With r²SCAN+U+rVV10 shifted to the HSE06 gap, we obtain for CsTiSnCl6 (space group C2, No. 5) an onset of direct absorption at 1 per μm of 2.80 eV, a theoretical onset above band gap of 0.05 eV, an onset of direct absorption at 10 per μm of 3.49 eV, a direct absorption at 589 nm of 0.00 per μm and an efficiency of an ideal solar cell 0.5 μm thick by direct absorption of 4.0 %.
With r²SCAN, we obtain for ScRu2Ga (space group Fm-3m, No. 225) a unscreened plasma energy of free electrons of 5.44 eV, a lowest plasmon of 1.98 eV, a width of clear window above plasmon of 0.00 eV, a plasmonic quality −ε1/ε2 at 633 nm of 0.19, a sunlight absorbed by an opaque piece of 38 % and a daylight through a 10 nm film of 44 %.